Calculated properties

- rhombohedral ZnCdSeTe [R3m, rhombohedral]: WC computed smallest direct gap 0.703 eV
- monoclinic C6H13O3P [P2_1/m, monoclinic]: r2SCAN+rVV10 field gradient Vzz (P) -4.99 ×10²¹ V/m², field gradient's asymmetry (P) 0.16
- Hf3Ge2 (100)/ScB12 (100): r2SCAN+rVV10 work of separation 4.37 J/m², shortest distance across 2.12 Å, contact potential -1.62 eV
- MgScPtRh [F-43m]: PET-MAD-S 1.6 (machine-learned potential) lowest optical phonon at the zone centre (negative if imaginary) 131.5 cm⁻¹